Computed values

Crystal; Space group; Theory; Electron mass (along b) [m_e]; Electron mass (along c) [m_e]; Electron mass (along a) [m_e]
LiAgZnF4; Imma; DFT-r2SCAN; 0.55; 0.56; 0.67